Simulation summary

Experiment gives unstrained CaS (Fm-3m) a smallest direct gap of 5.3 eV. GGA-PBEsol gives rock-salt CaS (-1.5% isotropic strain within the (001) plane) a computed minimum direct energy gap of 2.911 eV.